First-principles data

1. Fe<sub>2</sub>Pt<sub>3</sub> [Fdd2, No. 43]: r²SCAN+SOC hardness parameter κ 1.44, BH_max limit 307 kJ/m³, total spin magnetisation (μ₀M_spin) 1.24 T